{"compound": "C8H8CdN4S2", "space_group": "C2/c", "method": "r2SCAN+rVV10", "bulk modulus B0 [GPa]": 19}
{"compound": "beta-NaFeO2-type magnesium silicon nitride", "method": "r2SCAN", "thermal pressure coefficient along the a axis at 300 K [MPa/K]": 2.0, "thermal pressure slope ∂Pth/∂T along b at 300 K [MPa/K]": 2.7, "∂Pc/∂T at constant strain at 300 K [MPa/K]": 1.9}
{"compound": "stephanite (Ag5SbS4)", "system": "n-type conduction", "method": "HSE06 + spin-orbit coupling", "absolute Seebeck coefficient S(T = 900 K) at doping level N = 1e+18 cm⁻³ [uV/K]": -533, "absolute Seebeck coefficient S(T = 900 K) at doping level N = 1e+19 cm⁻³ [uV/K]": -340, "absolute Seebeck coefficient S(T = 900 K) at doping level N = 1e+20 cm⁻³ [uV/K]": -177, "absolute Seebeck coefficient S(T = 900 K) at doping level N = 1e+21 cm⁻³ [uV/K]": -74}
{"compound": "M'-LuTaO4", "space_group": "P2/c", "system": "Lu 4d5/2 core level", "method": "HSE06", "BE relative to the VBM [eV]": 187.73}
{"compound": "ordered K0.5Na0.5CaBr3", "space_group": "R3, #146", "method": "MACE-MPA-0+D3(BJ) (machine-learned potential)", "volume [Å3/atom]": 32.6}
{"compound": "La2SiP", "space_group": "Cmcm", "method": "r2SCAN", "κ-weighted median phonon MFP (r2SCAN, BTE, 300 K) [nm]": 65.0, "four-phonon scattering fraction for heat-carrying modes at 300 K from the Boltzmann transport equation with r2SCAN [%]": 7.1}
{"compound": "Pnma SrHfO3(001) on Fd-3m CoAl2O4(110), fit 2", "method": "r2SCAN+rVV10", "W_sep [J/m^2]": 2.91, "closest atomic contact across the interface [Å]": 1.83, "interfacial dipole [eV]": -1.39}
{"compound": "ZnPtRh6", "space_group": "C2/m, #12", "method": "r2SCAN", "ρλ product along the least favorable axis [×10⁻¹⁶ Ω m²]": 13.4}
{"compound": "InMnCsCl4", "space_group": "P2_1/m, #11", "method": "r2SCAN+U+rVV10", "EFG Vzz (Cs) [×10²¹ V/m²]": 3.22, "Cs quadrupolar asymmetry parameter ηQ": 0.59, "abs(CQ) for Cs [MHz]": 0.267, "highest Cs NQR frequency [MHz]": 0.055, "EFG Vzz (Mn) [×10²¹ V/m²]": -1.36, "Mn quadrupolar asymmetry parameter ηQ": 0.64}
{"compound": "ordered Sn0.5Ge0.5Se0.25S0.25Te0.5", "space_group": "Pm, #6", "method": "r2SCAN+rVV10", "E_form [eV per atom]": -0.23}
{"compound": "C16H24Cl2N2O4", "space_group": "P-1, #2", "method": "r2SCAN+rVV10", "K/μ": 1.87, "longitudinal acoustic velocity [km s⁻¹]": 4.44, "transverse elastic wave velocity vt [km s⁻¹]": 2.48, "average speed of sound [km s⁻¹]": 2.76, "Debye temperature [K]": 405, "glass limit of κ_lat [W/(m K)]": 1.3}
{"compound": "SrMgS2O8", "space_group": "R-3, #148", "system": "mobile holes (h⁺)", "method": "HSE06 + spin-orbit coupling", "remark": "The holes are so heavy that they may hop rather than move in bands, which the calculation assumes", "absolute Seebeck coefficient S(T = 900 K) at doping level N = 1e+18 cm⁻³ [uV/K]": 922, "absolute Seebeck coefficient S(T = 900 K) at doping level N = 1e+19 cm⁻³ [uV/K]": 724, "absolute Seebeck coefficient S(T = 900 K) at doping level N = 1e+20 cm⁻³ [uV/K]": 525, "absolute Seebeck coefficient S(T = 900 K) at doping level N = 1e+21 cm⁻³ [uV/K]": 328}
{"compound": "AlBa2Ge2", "space_group": "Ibam, #72", "method": "r2SCAN", "remark": "metallic, and in good metals electrons carry most of the heat", "K/μ": 1.96, "longitudinal acoustic velocity [km s⁻¹]": 3.53, "transverse elastic wave velocity vt [km s⁻¹]": 1.94, "average speed of sound [km s⁻¹]": 2.17, "Debye temperature [K]": 203, "glass limit of κ_lat [W/(m K)]": 0.41}
{"compound": "lithium metagermanate", "space_group": "Cmc2_1, #36", "system": "Li_Ge center", "method": "DD-RSH-CAM", "charge-state transition level (2-/3-) referenced to the VBM [eV]": 6.53, "charge-state transition level (2-/3-) under the CBM [eV]": 1.57}
{"compound": "Ti2Si2O7", "space_group": "C2/m", "system": "(31-1) surface", "method": "r2SCAN", "surface formation energy [J/m^2]": 1.27}
{"compound": "NbSrGe3", "space_group": "P6_3/mmc, #194", "method": "r2SCAN", "unscreened plasma energy of the conduction electrons [eV]": 3.06, "minimum Drude plasma frequency over polarization directions [eV]": 2.74, "lowest plasmon energy ħω_pl [eV]": 15.33, "solar absorptance of an opaque sample [%]": 49, "daylight transmission at 10 nm thickness [%]": 24, "width of the hyperbolic frequency range [eV]": 0.00}
{"compound": "Hf3Ti3Al2", "space_group": "Pmm2", "system": "1 + 1 superlattice", "method": "r2SCAN", "ρ [g/cm³]": 8.198, "average nearest-neighbour interatomic distance [Å]": 2.875, "lattice parameter a [Å]": 4.798, "length of lattice vector b [Å]": 5.823, "c-axis length [Å]": 5.314, "average bond length from Ti to its 12 closest atoms [Å]": 2.975}
{"compound": "Mg3CaGeN4", "space_group": "Cm, #8", "method": "r2SCAN", "G [GPa]": 69, "E-modulus [GPa]": 174}
{"compound": "CdCuAgGeSe4", "space_group": "I-4, #82", "system": "mobile holes (h⁺)", "method": "r2SCAN + spin-orbit coupling", "remark": "The undoped crystal's own electrons and holes change the coefficient by 10 μV/K or more up to 10¹⁸ per cm³ at 300 K, up to 10¹⁹ at 600 K and up to 10²⁰ at 900 K, and the second set's often at heavier doping and lower temperature too. Those values, of which some even have their sign reversed, hang on the gap, and on giving electrons and holes the same relaxation time. r2SCAN usually makes a gap too narrow. HSE06 gives these bands a gap of 0.76 eV", "absolute Seebeck coefficient S(T = 900 K) at doping level N = 1e+18 cm⁻³ [uV/K]": -75, "absolute Seebeck coefficient S(T = 900 K) at doping level N = 1e+19 cm⁻³ [uV/K]": -5, "absolute Seebeck coefficient S(T = 900 K) at doping level N = 1e+20 cm⁻³ [uV/K]": 280, "absolute Seebeck coefficient S(T = 900 K) at doping level N = 1e+21 cm⁻³ [uV/K]": 161}
{"compound": "Pd6HfTe", "space_group": "P4/mmm, #123", "method": "r2SCAN", "volume-normalized absorption cross section of a small nanosphere in water (400–700 nm) [μm²/μm³]": 12, "volume-normalized absorption cross section of a small nanosphere in water (700–1350 nm) [μm²/μm³]": 6.3}
{"compound": "FeTiP2O8", "space_group": "P1, #1", "method": "r2SCAN+U", "ΔE_hull [meV per atom]": 19, "ρ [g/cm³]": 3.32}
{"compound": "chalcopyrite ZnSnP2", "space_group": "I-42d", "system": "Sc substituting for Zn, 1 in 10", "lab value": "undoped ZnSnP2 (chalcopyrite, I-42d): band gap = 1.66 eV (at Γ)", "method": "HSE06", "theoretical maximum bandgap in the neighbourhood of the Fermi energy [eV]": 1.723, "theoretical energy separation between the highest filled and lowest empty states [eV]": 0.000}
{"compound": "MoDyB4", "space_group": "Pbam, #55", "method": "r2SCAN", "volume [Å3/atom]": 10.5}
{"compound": "RbAcSeS", "space_group": "R3m", "method": "r2SCAN+rVV10", "electron DOS effective mass [mₑ]": 1.7, "effective density of states in the conduction band at 300 K [per cm³]": 5.3e+19, "energy offset of the second conduction band from the first [eV]": 1.90, "mh [mₑ]": 2.3, "m*_DOS,h [mₑ]": 6.1, "valence band effective density of states Nv at 300 K [per cm³]": 3.8e+20}